Ba3In2As4 (space group C2/c, #15)
functional: DFT-r2SCAN
volume of the unit cell (Z = 4): 1176 Å³

L12 AuPd3 (space group Pm-3m)
functional: DFT-PBEsol
cell volume V (4 atoms): 60.46 Å³
volume per atom: 15.11 Å³

C12H12CoS (space group C2, #5)
functional: r²SCAN+rVV10
cell volume V: 994.2 Å³
number of atoms in the cell: 104

HfSn2PtSe8 (space group C2/m)
functional: DFT-r2SCAN
volume of the conventional unit cell (24 atoms): 625.1 Å³

TiVAl2 (space group I4/mmm)
functional: DFT-PBEsol
volume of the unit cell: 118.3 Å³
number of formula units Z: 2

BaGeSiS4 (space group P21/m, #11)
functional: r²SCAN+rVV10
volume of the conventional unit cell (Z = 2): 355.7 Å³

cubic ZrO2 (space group Fm-3m, #225)
functional: DFT-PBEsol
unit-cell volume: 129.9 Å³
number of formula units Z: 4

SnGeSe2 (space group R-3m, #166)
functional: DFT-PBE
unit-cell volume (hexagonal axes, 12 atoms): 302.4 Å³
volume per atom: 25.20 Å³